With HSE, we obtain for an Ag_Hf center in a-Hf16.67Si16.67O66.67 (remark: this method missed its lab check; a learned potential made the glass; only 3 of 6 sites gave a value) a σ of the vertical level E − EV over sites, q = -1 → 0 of 0.33 eV.

With HSE, we obtain for a H_O center in a-Zr33.33O66.67 (remark: this method missed its lab check; a learned potential made the glass; only 2 of 6 sites gave a value) a σ of the vertical level E − EV over sites, q = -1 → 0 of 0.34 eV.

With HSE, we obtain for a Fe_Ga center in a-Ga40O60 (remark: this method missed its lab check; a learned potential made the glass; often inside a band) a σ of the vertical level E − EV over sites, q = 0 → +1 of 0.15 eV and a σ of the vertical level E − EV over sites, q = 0 → -1 of 0.17 eV.

With HSE, we obtain for a C_i center in a-Si40N40O20 (remark: this method missed its lab check in oxides; a learned potential made the glass; often inside a band) a σ of the vertical level E − EV over sites, q = -1 → -2 of 0.69 eV.

With HSE, we obtain for interstitial Au in amorphous Ta2O5 (remark: this method missed its lab check; a learned potential made the glass) a σ of the vertical level E − EV over sites, q = +3 → +2 of 0.28 eV, a σ of the vertical level E − EV over sites, q = +2 → +1 of 0.33 eV, a σ of the vertical level E − EV over sites, q = +1 → +2 of 0.27 eV, a σ of the vertical level E − EV over sites, q = 0 → +1 of 0.41 eV, a σ of the vertical level E − EV over sites, q = 0 → -1 of 0.33 eV and a σ of the vertical level E − EV over sites, q = -1 → 0 of 0.50 eV.